Calculated properties

ZrTaN3 [Pnma] / r2SCAN / total spin moment per formula unit 0.00 μB
TiFe3PtNi [Amm2] / vdW-DF2 (remark: doubtful; another spin order may be lower) / total spin moment per formula unit 6.44 μB